Ti2PTe (R3m) / r²SCAN / Ti 3d partial density of states at the Fermi level per eV per Ti atom 1.15 / P 3p partial density of states at the Fermi level per eV per P atom 0.056 / Te 5s partial density of states at the Fermi level per eV per Te atom 0.017 / Te 5p partial density of states at the Fermi level per eV per Te atom 0.11
intermetallic Sc₃Zn₉Ga₂ (Immm, orthorhombic) / r²SCAN / Sc 3d partial density of states at the Fermi level per eV per Sc atom 1.03 / Zn 3d partial density of states at the Fermi level per eV per Zn atom 0.012 / Ga 4s partial density of states at the Fermi level per eV per Ga atom 0.033 / Ga 4p partial density of states at the Fermi level per eV per Ga atom 0.33
CaMnCoAs2 (Cm) / r²SCAN / Ca 3d partial density of states at the Fermi level per eV per Ca atom 0.13 / Mn 3d partial density of states at the Fermi level per eV per Mn atom 0.26 / Co 3d partial density of states at the Fermi level per eV per Co atom 0.50 / As 4s partial density of states at the Fermi level per eV per As atom 0.007 / As 4p partial density of states at the Fermi level per eV per As atom 0.29
strontium silicide Sr₅Si₃ (I4/mcm, tetragonal) / r²SCAN / Sr 4d partial density of states at the Fermi level per eV per Sr atom 0.23 / Si 3p partial density of states at the Fermi level per eV per Si atom 0.29
molybdenum manganese silicide Mo₅Mn₅Si₆ (Amm2, orthorhombic) / r²SCAN / Mo 4d partial density of states at the Fermi level per eV per Mo atom 0.82 / Mn 3d partial density of states at the Fermi level per eV per Mn atom 0.60 / Si 3p partial density of states at the Fermi level per eV per Si atom 0.11
La5Ni2In (I4/mcm) / r²SCAN / La 5d partial density of states at the Fermi level per eV per La atom 0.87 / La 4f partial density of states at the Fermi level per eV per La atom 0.092 / Ni 3d partial density of states at the Fermi level per eV per Ni atom 0.29 / In 5s partial density of states at the Fermi level per eV per In atom 0.030 / In 5p partial density of states at the Fermi level per eV per In atom 0.60
intermetallic CeGdPt₆ (P4/mmm, tetragonal) / r²SCAN / Ce 5d partial density of states at the Fermi level per eV per Ce atom 0.16 / Ce 4f partial density of states at the Fermi level per eV per Ce atom 0.45 / Gd 5d partial density of states at the Fermi level per eV per Gd atom 0.15 / Gd 4f partial density of states at the Fermi level per eV per Gd atom 0.008 / Pt 5d partial density of states at the Fermi level per eV per Pt atom 0.36
intermetallic ScPt₂In₇ (I4/mmm, tetragonal) / r²SCAN / Sc 3d partial density of states at the Fermi level per eV per Sc atom 0.60 / Pt 5d partial density of states at the Fermi level per eV per Pt atom 0.14 / In 5s partial density of states at the Fermi level per eV per In atom 0.060 / In 5p partial density of states at the Fermi level per eV per In atom 0.21
Pd5Au2Te (I4/mmm) / r²SCAN / Pd 4d partial density of states at the Fermi level per eV per Pd atom 0.57 / Au 5d partial density of states at the Fermi level per eV per Au atom 0.15 / Te 5s partial density of states at the Fermi level per eV per Te atom 0.099 / Te 5p partial density of states at the Fermi level per eV per Te atom 0.82
barium zinc silicide Ba₄Zn₃Si₅ (P-6m2, hexagonal) / r²SCAN / Ba 5d partial density of states at the Fermi level per eV per Ba atom 0.47 / Zn 3d partial density of states at the Fermi level per eV per Zn atom 0.012 / Si 3p partial density of states at the Fermi level per eV per Si atom 0.38
lanthanum cobalt silicide La₃Co₄Si₄ (Immm, orthorhombic) / r²SCAN / La 5d partial density of states at the Fermi level per eV per La atom 0.59 / La 4f partial density of states at the Fermi level per eV per La atom 0.077 / Co 3d partial density of states at the Fermi level per eV per Co atom 0.83 / Si 3p partial density of states at the Fermi level per eV per Si atom 0.41
intermetallic Ni₃Cu₂Al₃ (P-1, triclinic) / r²SCAN / Ni 3d partial density of states at the Fermi level per eV per Ni atom 0.53 / Cu 3d partial density of states at the Fermi level per eV per Cu atom 0.11 / Al 3p partial density of states at the Fermi level per eV per Al atom 0.31
Y2Pt4P3 (I-4m2) / r²SCAN / Y 4d partial density of states at the Fermi level per eV per Y atom 0.45 / Pt 5d partial density of states at the Fermi level per eV per Pt atom 0.16 / P 3p partial density of states at the Fermi level per eV per P atom 0.13
Ga3Al2 (P-1) / r²SCAN / Ga 4s partial density of states at the Fermi level per eV per Ga atom 0.11 / Ga 4p partial density of states at the Fermi level per eV per Ga atom 0.25 / Al 3p partial density of states at the Fermi level per eV per Al atom 0.21
intermetallic CrNiRhPt (Pmmm, orthorhombic) / r²SCAN / Cr 3d partial density of states at the Fermi level per eV per Cr atom 1.26 / Ni 3d partial density of states at the Fermi level per eV per Ni atom 1.30 / Rh 4d partial density of states at the Fermi level per eV per Rh atom 0.91 / Pt 5d partial density of states at the Fermi level per eV per Pt atom 0.47
intermetallic Hf₂NiZn (P4/mmm, tetragonal) / r²SCAN / Hf 5d partial density of states at the Fermi level per eV per Hf atom 0.83 / Ni 3d partial density of states at the Fermi level per eV per Ni atom 0.62 / Zn 3d partial density of states at the Fermi level per eV per Zn atom 0.011
intermetallic La₄Rh₃Cu (Pmm2, orthorhombic) / r²SCAN / La 5d partial density of states at the Fermi level per eV per La atom 0.73 / La 4f partial density of states at the Fermi level per eV per La atom 0.070 / Rh 4d partial density of states at the Fermi level per eV per Rh atom 0.19 / Cu 3d partial density of states at the Fermi level per eV per Cu atom 0.067
Cu8Si (I4/mmm) / r²SCAN / Cu 3d partial density of states at the Fermi level per eV per Cu atom 0.099 / Si 3p partial density of states at the Fermi level per eV per Si atom 0.49
intermetallic Sc₅MgAl₃ (P6₃/mcm, hexagonal) / r²SCAN / Sc 3d partial density of states at the Fermi level per eV per Sc atom 1.05 / Al 3p partial density of states at the Fermi level per eV per Al atom 0.17
LaTaAsO (P4/nmm) / r²SCAN / La 5d partial density of states at the Fermi level per eV per La atom 0.088 / La 4f partial density of states at the Fermi level per eV per La atom 0.037 / Ta 5d partial density of states at the Fermi level per eV per Ta atom 1.16 / As 4s partial density of states at the Fermi level per eV per As atom 0.021 / As 4p partial density of states at the Fermi level per eV per As atom 0.30 / O 2p partial density of states at the Fermi level per eV per O atom 0.051
scandium manganese boride ScMn₃B₂ (P6/mmm, hexagonal) / r²SCAN / Sc 3d partial density of states at the Fermi level per eV per Sc atom 0.57 / Mn 3d partial density of states at the Fermi level per eV per Mn atom 0.57 / B 2p partial density of states at the Fermi level per eV per B atom 0.14
MgPd5Au6 (Immm) / r²SCAN / Pd 4d partial density of states at the Fermi level per eV per Pd atom 0.29 / Au 5d partial density of states at the Fermi level per eV per Au atom 0.11
intermetallic MgGa (Cmcm, orthorhombic) / r²SCAN / Ga 4s partial density of states at the Fermi level per eV per Ga atom 0.036 / Ga 4p partial density of states at the Fermi level per eV per Ga atom 0.47
Y6Ir5Cu (Immm) / r²SCAN / Y 4d partial density of states at the Fermi level per eV per Y atom 0.33 / Ir 5d partial density of states at the Fermi level per eV per Ir atom 0.34 / Cu 3d partial density of states at the Fermi level per eV per Cu atom 0.11
TaNbGe₂As₂ (P4mm, tetragonal) / r²SCAN / Ta 5d partial density of states at the Fermi level per eV per Ta atom 0.49 / Nb 4d partial density of states at the Fermi level per eV per Nb atom 0.60 / Ge 4s partial density of states at the Fermi level per eV per Ge atom 0.016 / Ge 4p partial density of states at the Fermi level per eV per Ge atom 0.093 / As 4s partial density of states at the Fermi level per eV per As atom 0.012 / As 4p partial density of states at the Fermi level per eV per As atom 0.17
strontium indium germanide Sr₅InGe₂ (I4/mcm, tetragonal) / r²SCAN / Sr 4d partial density of states at the Fermi level per eV per Sr atom 0.18 / In 5s partial density of states at the Fermi level per eV per In atom 0.002 / In 5p partial density of states at the Fermi level per eV per In atom 0.61 / Ge 4s partial density of states at the Fermi level per eV per Ge atom 0.002 / Ge 4p partial density of states at the Fermi level per eV per Ge atom 0.34
VTeS (C2/m, monoclinic) / r²SCAN+rVV10 / V 3d partial density of states at the Fermi level per eV per V atom 0.82 / Te 5s partial density of states at the Fermi level per eV per Te atom 0.007 / Te 5p partial density of states at the Fermi level per eV per Te atom 0.26 / S 3p partial density of states at the Fermi level per eV per S atom 0.097
intermetallic La₄CoZn (F-43m, cubic) / r²SCAN / La 5d partial density of states at the Fermi level per eV per La atom 0.85 / La 4f partial density of states at the Fermi level per eV per La atom 0.086 / Co 3d partial density of states at the Fermi level per eV per Co atom 0.57 / Zn 3d partial density of states at the Fermi level per eV per Zn atom 0.008
strontium ruthenium oxide Sr₄Ru₄O₁₁ (P1, triclinic) / r²SCAN / Sr 4d partial density of states at the Fermi level per eV per Sr atom 0.026 / Ru 4d partial density of states at the Fermi level per eV per Ru atom 0.56 / O 2p partial density of states at the Fermi level per eV per O atom 0.088
Fe2Co5Ir (I4/mmm) / r²SCAN / Fe 3d partial density of states at the Fermi level per eV per Fe atom 0.31 / Co 3d partial density of states at the Fermi level per eV per Co atom 0.65 / Ir 5d partial density of states at the Fermi level per eV per Ir atom 0.63
Ti₄Mo₂C₃S₃ (C2/c, monoclinic) / r²SCAN / Ti 3d partial density of states at the Fermi level per eV per Ti atom 0.50 / Mo 4d partial density of states at the Fermi level per eV per Mo atom 0.62 / C 2p partial density of states at the Fermi level per eV per C atom 0.054 / S 3p partial density of states at the Fermi level per eV per S atom 0.084
scandium magnesium sulfide Sc₃MgS (Pm-3m, cubic) / r²SCAN / Sc 3d partial density of states at the Fermi level per eV per Sc atom 0.86 / S 3p partial density of states at the Fermi level per eV per S atom 0.022